[r2SCAN meta-GGA] La₂ZrPd₉ (P4/mmm): energy above hull (E_hull) = 4 meV atom⁻¹, cohesive energy (E_coh) = 5.03 eV/atom, electronic density of states at the Fermi level N(EF) = 0.22 per eV per atom, unenhanced Sommerfeld coefficient γ = 6.2 mJ/(mol K²), mass per unit volume = 10.4 g/cm3
[r2SCAN meta-GGA] Nb₂V₃Cr (R-3m): energy above hull (E_hull) = 0.0 meV atom⁻¹, cohesive energy (E_coh) = 5.11 eV/atom, electronic density of states at the Fermi level N(EF) = 0.63 per eV per atom, unenhanced Sommerfeld coefficient γ = 8.94 mJ/(mol K²), mass per unit volume = 7.32 g/cm3
[r2SCAN meta-GGA] Y₃Pd₁₃B₂ (P6/mmm): energy above hull (E_hull) = 84 meV atom⁻¹, cohesive energy (E_coh) = 4.94 eV/atom, electronic density of states at the Fermi level N(EF) = 0.34 per eV per atom, unenhanced Sommerfeld coefficient γ = 14.4 mJ/(mol K²), mass per unit volume = 9.33 g/cm3
[r2SCAN+U] Ba₂YNi₃O₇ (Pmmm): energy above hull (E_hull) = 56 meV atom⁻¹, electronic density of states at the Fermi level N(EF) = 0.07 per eV per atom, unenhanced Sommerfeld coefficient γ = 2.1 mJ/(mol K²), mass per unit volume = 6.27 g/cm3
[r2SCAN meta-GGA] ordered Ag₂Ga₂.₅Al₀.₅ (P2/m): energy above hull (E_hull) = 99 meV atom⁻¹, cohesive energy (E_coh) = 2.86 eV/atom, electronic density of states at the Fermi level N(EF) = 0.29 per eV per atom, unenhanced Sommerfeld coefficient γ = 3.35 mJ/(mol K²), mass per unit volume = 7.80 g/cm3
[r2SCAN meta-GGA] Ba4Au3Bi (I4/mmm): energy above hull (E_hull) = 67 meV atom⁻¹, cohesive energy (E_coh) = 3.45 eV/atom, electronic density of states at the Fermi level N(EF) = 0.67 per eV per atom, unenhanced Sommerfeld coefficient γ = 12.56 mJ/(mol K²), mass per unit volume = 8.17 g/cm3, formation energy with SOC = -0.841 eV/atom
[r2SCAN meta-GGA] MgCo₂B₂ (Fddd): energy above hull (E_hull) = 83 meV atom⁻¹, cohesive energy (E_coh) = 4.87 eV/atom, electronic density of states at the Fermi level N(EF) = 0.09 per eV per atom, unenhanced Sommerfeld coefficient γ = 1.00 mJ/(mol K²), mass per unit volume = 5.05 g/cm3
[r2SCAN+rVV10] AuSnAs (C2): energy above hull (E_hull) = 24 meV atom⁻¹, cohesive energy (E_coh) = 3.53 eV/atom, electronic density of states at the Fermi level N(EF) = 0.014 per eV per atom, unenhanced Sommerfeld coefficient γ = 0.09 mJ/(mol K²), mass per unit volume = 8.86 g/cm3, formation energy with SOC = -0.090 eV/atom